Computed values

Q: What does r2SCAN+U ΔSCF, scaled to measurement give for Sr3Ta2O8 [C2/c]?
A: The est. first 4f-to-5d transition energy of Ce(III) in absorption is 3.12 eV.

Task: estimate the r2SCAN+U ΔSCF, scaled to measurement result for BaSi2O2N2 [Pbcn].
Answer: est. first 4f-to-5d transition energy of Ce(III) in absorption 3.28 eV